Formula & Symmetry & Theory & Average distance between S and its 2 nearest neighbours [Å] & Average distance between Se and its 2 nearest neighbours [Å] \\
\hline
W2SnSe3S2Te & Cm & r2SCAN+rVV10 & 2.457 & 2.563 \\